Formula, Symmetry, System, Theory, Remark, Result
NbO4Ti (100), Pmma, 7.8 Å film, hybrid DFT (HSE06), doubtful, computed band gap 0.78 eV
AlMoNiW, F-43m, -, DFT (PBEsol), -, lowest optical phonon at the zone centre (negative if imaginary) 160.1 cm⁻¹
CdGaSbSe, R3m, -, r2SCAN+rVV10, -, highest mode slope 5.6 cm-1/GPa; highest mode Gruneisen parameter 1.34; least Gruneisen parameter of modes from 50 cm-1 1.1; bulk modulus 54 GPa
N3Zn5, P-3m1, -, DFT (r2SCAN), -, formation energy 0.01 eV/atom
Al3Si2Y3Zn, P-62m, -, DFT (r2SCAN), -, field gradient Vzz (Al) 0.55 ×10²¹ V/m²; field gradient's asymmetry (Al) 0.03; quadrupole coupling size (Al) 1.95 MHz; highest NQR line (Al) 0.584 MHz; field gradient Vzz (Si) -3.19 ×10²¹ V/m²; field gradient's asymmetry (Si) 0.00
Lu2W3O12, C2/c, -, hybrid DFT (HSE06), -, electronic permittivity 3.81; refractive index 1.95; birefringence 0.042; reflectance below the gap 0.104; electronic polarisability 25.5 Å³ per formula unit
GdI6Na2Tl, C2, -, r2SCAN+rVV10 shifted to the HSE06 gap, -, refractive index at 589 nm (along a) 1.94; refractive index at 589 nm (along b) 1.96; refractive index at 589 nm (perpendicular to the ab plane) 1.97
FeLaO6TiZn, Pc, -, r2SCAN+U, -, Curie Weiss temperature -34 K
La3InO6, Cmc21, "N on O's site, site 4a at 0 0.47 0.73", hybrid DFT (HSE06), further charges may be stable, transition level above valence band (0/-1) 2.13 eV; transition level below conduction band (0/-1) 2.14 eV
titanium(III) oxychloride, Pmmn, -, r2SCAN+U+rVV10, -, "electrons per atom (filled shells, Ti 3d) 2.2; band centre from the valence band top (filled shells, Ti 3d) -3.03 eV; electrons per atom (filled shells, O 2p) 5.0; band centre from the valence band top (filled shells, O 2p) -4.90 eV; electrons per atom (filled shells, Cl 3p) 5.4; band centre from the valence band top (filled shells, Cl 3p) -3.66 eV"
Ba3Rh4In2, C2/m, -, DFT (r2SCAN), -, interband ε2 (0.5 eV) 45; interband ε2 (0.75 eV) 34; interband ε2 (1 eV) 27; interband ε2 (1.25 eV) 21; interband ε2 (1.5 eV) 21; interband ε2 (2 eV) 15
F3Zn, R-3c, -, DFT (r2SCAN), -, formation energy -1.85 eV/atom
Mo2O8PaZn, I-4, -, r2SCAN+U, -, net spin moment (with spin-orbit coupling) 2.99 μB per formula unit
Bi2SnZr6 (10-10), P-62m, 13.3 Å film, DFT (r2SCAN), -, work function 3.62 eV
Bi3La10Sn3, P-62m, -, DFT (r2SCAN), -, elastic constant (C11) 94.4 GPa; elastic constant (C12) 35.9 GPa; elastic constant (C13) 25.8 GPa; elastic constant (C33) 78.0 GPa; elastic constant (C44) 24.9 GPa
MgO5SiV, P1, -, r2SCAN+U and HSE06, -, largest shear thickness coupling k2 15.6 %; largest clamped film e31f 1.82 C/m²; largest harvesting figure 24.7 GPa
As2GeNi7Sn2, I4/mmm, -, DFT (r2SCAN), -, unscreened plasma energy of free electrons 4.10 eV; least unscreened plasma energy over polarisations 1.49 eV; lowest plasmon 17.44 eV; plasmonic quality −ε1/ε2 at 633 nm 0.40; sunlight absorbed by an opaque piece 34 %; daylight through a 10 nm film 21 %
Ni3Pt, P4/mmm, -, DFT (r2SCAN), -, states at the Fermi level per eV per atom of its element (Ni 3d) 1.44; states at the Fermi level per eV per atom of its element (Pt 5d) 0.68
Ge3Ti3V2 (10-12), P6_3/mcm, -, DFT (r2SCAN), -, work function 4.32 eV
AlNiTm, P-62m, -, DFT (r2SCAN), -, nearest neighbours (Ni–Al) 2.49 Å; nearest neighbours (Tm–Ni) 2.80 Å
MgSb2Zr, P-3m1, 121Sb Mössbauer resonance, r2SCAN+rVV10, -, isomer shift against InSb (Sb) 0.99 mm/s; quadrupole coupling (Sb) 1.17 mm/s; field gradient Vzz (Sb) -2.68 ×10²¹ V/m²; field gradient's asymmetry (Sb) 0.00
AgCl4Cu2, P-42m, at 2 GPa, AM05, "doubtful: the average over energy may be far from the value at the Fermi level itself, and can even change the other way", density of states within about 0.2 eV of the Fermi level 1.024 states/eV per atom
B1 KF(100) deposited on monoclinic Zn3Mo2O9(001), -, -, r2SCAN+rVV10, -, work of separation 0.895 J/m²; shortest distance across 2.02 Å; interface dipole -1.99 eV
TlC3H2Se, P-1, -, r2SCAN + SOC, -, undoped Seebeck coefficient with scattering by density of states (900 K) -442 μV/K
β-trilithium arsenate, -, holes, r2SCAN + SOC, -, highest power factor over relaxation time (300 K) 10 ×10¹⁰ W/(m K² s); highest power factor over relaxation time (600 K) 15 ×10¹⁰ W/(m K² s); highest power factor over relaxation time (900 K) 15 ×10¹⁰ W/(m K² s)
MgPt5Si, P4/mmm, -, DFT (r2SCAN), -, shear modulus 85 GPa; Young's modulus 225 GPa
CuIrSr3, Pmmn, -, DFT (r2SCAN), -, permittivity at 633 nm (ε1) 0.82; permittivity at 633 nm (ε2) 13
LaAuN, P4/nmm, -, DFT (r2SCAN), -, formation energy -1.01 eV/atom
SbBO3, P-1, "sheet, 4 layers", rVV10, -, cleavage energy 0.51 J/m2
Sn4Th5, P6_3/mcm, -, DFT (r2SCAN), -, mean interband ε2 from 800 to 2500 nm 37
Tm6Ni2Ga, Immm, -, DFT (r2SCAN), -, width of hyperbolic range 0.00 eV; mean interband ε2 from 800 to 2500 nm 39
CuZn2Zr3, P4/mmm, -, DFT (r2SCAN), -, mean Bader charge (Zr) 1.14 e; mean Bader charge (Cu) -1.21 e; mean Bader charge (Zn) -1.10 e